Simulation summary

compound, symmetry, case, theory, remark, result
monoclinic Ba6 Bi1 P3, P21/m, -, r2SCAN+rVV10, -, bulk/shear modulus ratio 2.47; longitudinal acoustic velocity 3.10 km s⁻¹; transverse wave speed cT 1.59 km s⁻¹; average sound velocity 1.78 km s⁻¹; Debye temperature θD 155 K; κ_min 0.30 W/mK
monoclinic Fe6 Mn1, C2/m, +2% [010] uniaxial strain, DFT (PBEsol), not the ground state; doubtful, d_max from Fe to its first coordination shell 2.460 angstrom; ⟨ε⊥⟩ -0.324 %
trigonal Cs2 F6 Tc1, P-3m1, under +0.75% shear between [1-100] and [0001], DFT (PBEsol), "doubtful: the average over energy may be far from the value at the Fermi level itself, and can even change the other way", DOS within ~0.2 eV of EF 1.816 states/eV per atom
Pd0.062Cd0.938Se, P63mc, random substitutional alloy, r2SCAN+rVV10, -, average sphere-integrated spin moment magnitude per Pd atom 0.42 μ_B
monoclinic Fe2 O12 Se4 Zn1, Pc, -, r2SCAN+U, -, bulk/shear modulus ratio 1.99; longitudinal acoustic velocity 4.56 km s⁻¹; transverse wave speed cT 2.50 km s⁻¹; average sound velocity 2.79 km s⁻¹; Debye temperature θD 344 K; κ_min 0.91 W/mK
orthorhombic Ba2 Bi1, Pnma, -, r2SCAN+rVV10, -, Ba 5d PDOS at EF (states/eV/Ba atom) 0.080; Bi 6s PDOS at EF (states/eV/Bi atom) 0.001; Bi 6p PDOS at EF (states/eV/Bi atom) 0.030
monoclinic Cd1 Mg2 Se3, Cc, "Mg_i, Δμ at the growth limit of lowest defect ΔHf", r2SCAN+rVV10 with HSE06 band edges, further charges may be stable, midgap formation energy 1.03 eV
cubic H6 Mg2 Ru1, Fm-3m, "ε = +2% along [111], all other strain components zero", HSE06 hybrid DFT, -, average nearest-neighbor distance 1.816 angstrom; d_min(Ru–first shell) 1.671 angstrom; d_max from Ru to its first coordination shell 1.671 angstrom
wurtzite ZnSe, P63mc, "Cu on Zn's site, in the growth that favours it most", r2SCAN with HSE06 band edges, further charges may be stable, defect formation energy of the 0 charge state for EF at the valence band edge 0.26 eV; defect formation energy of the -1 charge state for EF at the valence band edge 1.36 eV
LiSr3RuO6, R-3c, -, r2SCAN meta-GGA, -, vibrational free energy at 50 K 55 meV/atom; vibrational free energy at 100 K 53 meV/atom; vibrational free energy at 200 K 42 meV/atom; vibrational free energy at 298 K 23 meV/atom; vibrational free energy at 600 K -75 meV/atom; vibrational free energy at 1000 K -261 meV/atom
triclinic Cr1 S4 Zn2, P1, -, BEEF-vdW, not the ground state, maximum site-projected spin moment 1.092 μ_B
orthorhombic B1 Co1 Nb1, Pnma, -, r2SCAN meta-GGA, -, principal EFG component Vzz at the Nb site -3.31 ×10²¹ V/m²; EFG asymmetry (Nb) 0.16; Nb NQCC (absolute value) 25.6 MHz; highest-frequency Nb NQR line 4.25 MHz; principal EFG component Vzz at the Co site 1.78 ×10²¹ V/m²; EFG asymmetry (Co) 0.16
trigonal Eu1 Mn2 P2, P-3m1, -, r2SCAN meta-GGA, -, d ln M/d ln V 0.31; bulk modulus −V(∂P/∂V) 60.1 GPa
monoclinic Hf1 N4 Ta1 Zr2, P2/m, -, r2SCAN meta-GGA, -, Im ε_inter at ħω = 0.5 eV 94; Im ε_inter at ħω = 0.75 eV 30; Im ε_inter at ħω = 1 eV 12; Im ε_inter at ħω = 1.25 eV 6.0; Im ε_inter at ħω = 1.5 eV 3.8; Im ε_inter at ħω = 2 eV 2.3
tetragonal Cu3 Sn1 Te4, I-42m, -, r2SCAN+SOC, doubtful: it includes the strain energy of another functional's geometry, ΔHf -0.2 eV/atom
tetragonal Ag1 Cd2 Ga1 Se4, I-42m, -, r2SCAN meta-GGA, -, lowest optical phonon frequency at Γ (imaginary shown as negative) 33.04 cm⁻¹
Co2FeAl, Fm-3m, -, r2SCAN meta-GGA, -, "RMS Fermi velocity vF,rms 7.96 10⁵ m/s; plasma frequency for light polarized along a 5.71 eV; b-axis plasma energy ħω_p 5.71 eV; unscreened plasma frequency along c 5.71 eV"
hexagonal Ga3 Pd2 Y1, P6/mmm, -, r2SCAN meta-GGA, -, unscreened plasma energy of the conduction electrons 5.62 eV; energy of the lowest plasmon mode 14.17 eV; quasi-static Q_LSPR (−ε1/ε2) at 633 nm 0.19; solar energy absorption of an opaque layer 39 %; visible transmittance T_vis at a film thickness of 10 nm 32 %; bandwidth of hyperbolic dispersion 0.00 eV
tetragonal Ca2 Mg1 Ni4 Sb3, P-4m2, -, r2SCAN meta-GGA, -, mean atoms-in-molecules (AIM) basin volume for Ca 14.1 Å^3; mean atoms-in-molecules (AIM) basin volume for Mg 6.8 Å^3; mean atoms-in-molecules (AIM) basin volume for Ni 18.5 Å^3; mean atoms-in-molecules (AIM) basin volume for Sb 27.4 Å^3
AgTaS3, Cmcm, Ag on Ta's site, HSE06 hybrid DFT, further charges may be stable, (-1/0) thermodynamic transition level above the valence band edge 0.02 eV; (-1/0) thermodynamic transition level below the conduction band edge 0.36 eV; (-2/-1) thermodynamic transition level above the valence band edge 0.09 eV; (-2/-1) thermodynamic transition level below the conduction band edge 0.30 eV
trigonal Co3 Ge1 Mn2, P-3m1, -, PET-OMat-S (machine-learned potential), -, ΔHf -0.2 eV/atom
wolframite-type nickel molybdate, -, -1.2% [100] uniaxial strain, PET-OMat-S (machine-learned potential), not the ground state, lowest optical phonon frequency at Γ (imaginary shown as negative) 111.4 cm⁻¹
tetragonal americium arsenate, I41/a, -, r2SCAN meta-GGA, without LO-TO splitting, highest phonon wavenumber at q = 0 (without LO–TO splitting) 813 cm⁻¹
tetragonal Cu1 Ir2 Zn5, I4/mmm, -, DFT-LDA, -, atomic volume 13 Å^3/atom